When TlVO(SO4)2 (P212121) is calculated with DFT (r2SCAN), the B/G is 1.80, the longitudinal elastic wave velocity (vl) is 3.63 km/s, the transverse sound velocity is 2.05 km/s, the Debye sound velocity vD is 2.28 km/s, the Debye characteristic temperature is 280 K and the glass limit of κ_lat is 0.73 W/m·K.
When the rubidium aluminum sulfide Rb4Al2S5 (Pna21) is calculated with r²SCAN+rVV10, the B/G is 2.14, the longitudinal elastic wave velocity (vl) is 3.80 km/s, the transverse sound velocity is 2.04 km/s, the Debye sound velocity vD is 2.28 km/s, the Debye characteristic temperature is 222 K and the glass limit of κ_lat is 0.47 W/m·K.